Within DFT-r2SCAN, SbI3Cl6 [C2/m] (temperature: 300, doping: 20) is found to have a complexity factor (n-type, 10²⁰ carriers/cm³, 300 K) of 0.7, an n-type power factor anisotropy at 300 K (best-axis peak over worst-axis value at the same doping) of 13.6, a complexity factor N_v*K* at a hole doping level of 10²⁰ cm⁻³ and T = 300 K of 0.1 and a p-type PF_best/PF_worst at 300 K and the optimal doping for the best axis of 13.1.